{"compound": "Ge2 Li4 N6 Sr3", "space_group": "C2/m", "system": "for T = 600 K", "method": "DFT (r2SCAN)", "median free path (heat carriers) [nm]": 4.2, "median speed (heat carriers) [km/s]": 2.7, "median lifetime (heat carriers) [ps]": 1.5}